Simulation summary

formula  symmetry  case  functional  remark  result  observed
CaNiO9P2V  Pnma, orthorhombic  -  r2SCAN+U and HSE06  -  electronic dielectric constant 3.20; ε_ion 6.51; optical index n 1.79; birefringence magnitude 0.026; sub-bandgap reflectance 0.080; clamped-ion polarisability 16.7 Å³ per formula unit  -
Hg3S2Te  I-4m2  -  Stillinger-Weber (force field)  -  minimum optical phonon frequency ω_min at the Γ point (imaginary modes negative) 51.97 1/cm  -
CoCuZnAl  Cmm2  -  DFT-r2SCAN  -  atomic volume 12.1 A^3/atom  -
BaCuIn4  Cmcm  -  DFT-r2SCAN  -  Ba 5d contribution to N(EF) in states per eV per Ba atom 0.37; Cu 3d contribution to N(EF) in states per eV per Cu atom 0.078; In 5s contribution to N(EF) in states per eV per In atom 0.080; In 5p contribution to N(EF) in states per eV per In atom 0.27  -
CuPu2S4Tl  Cmcm, orthorhombic  -  DFT-r2SCAN  -  number of electrons in occupied 6s states per Tl atom 1.9; occupied Tl 6s band center relative to the valence band maximum -4.92 eV; number of electrons in occupied 6p states per Tl atom 0.8; number of electrons in occupied 3d states per Cu atom 9.7; occupied Cu 3d band center relative to the valence band maximum -2.42 eV; number of electrons in occupied 6d states per Pu atom 2.0  -
GeHfPt  Pnma, orthorhombic  +1.5% biaxial strain in the (010) plane  MACE-MPA-0 (machine-learned potential)  -  strain energy 5.994 meV per atom; average in-plane stress (tensile positive) 3.589 GPa  -
Mg2Ag3Sn  P2/m  119Sn Mössbauer spectrum  DFT-r2SCAN  -  Sn isomer shift δ (vs. CaSnO3 or SnO2) 2.22 mm/s; quadrupole splitting (QS) at the Sn site -0.54 mm/s; Vzz(Sn) 5.79 ×10²¹ V/m²; Sn quadrupolar asymmetry parameter ηQ 0.93  -
AgAl3As2Te2  P-4m2, tetragonal  -  HSE06 with spin-orbit coupling where it matters, averaged at 300 K, over all directions  -  average hole effective mass (HSE06) 0.66 mₑ  -
C12H16CaN12O16Rb2  C2/m, monoclinic  -  r2SCAN+rVV10  -  pressure coefficient of the band gap dE_g/dP -15.6 meV/GPa; computed change in band gap per unit volumetric strain 0.36 eV; computed derivative of the smallest direct gap with respect to ln V 0.23 eV; bulk modulus under hydrostatic loading 23.4 GPa  -
Ga2NiZr  I4mm, tetragonal  -  DFT-r2SCAN  metallic, and in good metals electrons carry most of the heat  bulk-to-shear modulus ratio 1.80; P-wave velocity VP 5.63 km/s; shear-wave speed cs 3.18 km/s; Debye-averaged speed of sound 3.54 km/s; Debye temperature (ΘD) 424 K; minimum phonon thermal conductivity 1.1 W/mK  -
PtIn2  Fm-3m  +1.5% shear strain between [110] and [001]  DFT-PBEsol  -  minimum optical phonon frequency ω_min at the Γ point (imaginary modes negative) 136.8 1/cm  -
Ga2Os  Fddd, orthorhombic  189Os Mössbauer resonance  DFT-r2SCAN  -  Os isomer shift relative to a ¹⁸⁹Ir source 1.49 mm/s  -
NaOH·H2O  Pbca, orthorhombic  n-type conduction  HSE06 + spin-orbit coupling  -  S (900 K, doping 1e+18 cm⁻³) -549 μV K⁻¹; S (900 K, doping 1e+19 cm⁻³) -352 μV K⁻¹; S (900 K, doping 1e+20 cm⁻³) -168 μV K⁻¹  -
N2OTaY  P4mm, tetragonal  at 10 GPa  DFT-HSE06  -  cell length a 3.926 Å; cell length c 4.083 Å; ρ 8.280 g cm⁻³; avg. NN distance rNN 2.007 Å; minimum distance from O to its nearest neighbors 1.859 Å; maximum first-shell bond length around oxygen 1.859 Å  -
Fd-3m Si(110) on a Pnnm RuSb2(110) substrate  -  -  r2SCAN+rVV10  -  W_sep 1.58 J/m²; smallest cross-interface atomic separation 2.52 Å; interface dipole (ID) 0.592 eV  -
ErP2Ru2  I4/mmm, tetragonal  -  DFT-r2SCAN  -  atomic volume 15.3 A^3/atom  -
amorphous Al0.85Nb0.15O1.65  -  -  DFT-r2SCAN  a learned potential made the glass  static relative permittivity εr 11.025  -
Sc3FeO6  Cmc21  -  DFT-r2SCAN  not the ground state  energy at which optical absorption first reaches 10 per micrometre 3.417 eV; reflectivity at 589 nm 16.07 %; refractive index n (λ = 589 nm) 2.338; extinction coefficient κ (λ = 589 nm) 0.000; refractive index n (λ = 193 nm) 2.574; extinction coefficient κ (λ = 193 nm) 0.991  -
Ba2CuO6Te  I4/mmm, tetragonal  -  DFT-r2SCAN  -  bulk-to-shear modulus ratio 1.83; P-wave velocity VP 5.49 km/s; shear-wave speed cs 3.08 km/s; Debye-averaged speed of sound 3.43 km/s; Debye temperature (ΘD) 428 K; minimum phonon thermal conductivity 1.1 W/mK  -
NaYCr2O8  I-4m2  -  DFT-r2SCAN  -  mean net atomic charge of Na from Bader analysis 0.90 e; mean net atomic charge of Y from Bader analysis 2.33 e; mean net atomic charge of Cr from Bader analysis 2.20 e; mean net atomic charge of O from Bader analysis -0.95 e  -
AlCrLi2O4  P2/m, monoclinic  -  r2SCAN+U  -  pressure coefficient of the band gap dE_g/dP 8.1 meV/GPa; computed change in band gap per unit volumetric strain -1.15 eV; computed derivative of the smallest direct gap with respect to ln V -1.64 eV; d(log moment)/d(log volume) 0.14; bulk modulus under hydrostatic loading 143 GPa  -
Ca8MgRh2  C2/m  -  DFT-r2SCAN  -  Ca 3d contribution to N(EF) in states per eV per Ca atom 0.49; Rh 4d contribution to N(EF) in states per eV per Rh atom 0.22  -
Ir2Ti3W  P4/mmm, tetragonal  -  DFT-PBEsol  -  minimum optical phonon frequency ω_min at the Γ point (imaginary modes negative) 89.16 1/cm  -
cubic perovskite O3SiSr  -  O vacancy defect  DFT-HSE06  further charges may be stable  (+/2+) charge transition level above the VBM 3.37 eV; (+/2+) charge transition level below the CBM 1.34 eV; (0/+) charge transition level above the VBM 3.50 eV; donor ionization energy (0/+) 1.21 eV  -
MgCd  P4/mmm  -  DFT (LDA)  -  longitudinal wave velocity of the polycrystalline aggregate 3.663 km/s; vt (polycrystal) 1.601 km/s; elastic Debye temperature θD 200.8 K  -
Ba3Si  Pnma, orthorhombic  -  r2SCAN+rVV10  -  Vzz(Si) -1.15 ×10²¹ V/m²; Si quadrupolar asymmetry parameter ηQ 0.92  -
monoclinic MoO4Rb2  -  -  DFT-r2SCAN  -  shear modulus μ 10.2 GPa; Young's modulus 27.5 GPa; Poisson's ratio ν 0.34; ρ 3.88 g cm⁻³; bulk modulus under hydrostatic loading 28.2 GPa; universal elastic anisotropy (AU) 1.7  density = 3.85 g/cm³
SrLa2MnO6  P63/mmc  -  r2SCAN+U  -  maximum atomic magnetic moment μ_max 2.58 Bohr magnetons; net magnetization 0.00 T; E(lowest non-FM order) − E(FM) -4 meV per magnetic atom  -
CMg2Ni6  Fm-3m, cubic  -  DFT-r2SCAN  -  atomic volume 11.0 A^3/atom  -
BaLiPmSe3  P21/m, monoclinic  -  r2SCAN+rVV10  -  number of electrons in occupied 5p states per Ba atom 6.0; occupied Ba 5p band center relative to the valence band maximum -12.39 eV; number of electrons in occupied 5d states per Pm atom 1.8; number of electrons in occupied 4p states per Se atom 5.1; occupied Se 4p band center relative to the valence band maximum -1.50 eV  -
OSr  P63/mmc, hexagonal  +2% biaxial strain in the (11-20) plane  DFT (LDA)  doubtful  effective mass of electrons 0.69 mₑ  unstrained OSr (Fm-3m): electron mass = 0.77 m_e (polaron, Hall mobility)
CoGeY  Pnma, orthorhombic  -  DFT-r2SCAN  -  thermal pressure coefficient along the a axis at room temperature 3.1 MPa/K; b-axis thermal pressure coefficient at room temperature 3.3 MPa/K; thermal pressure coefficient along the c axis at room temperature 3.4 MPa/K  -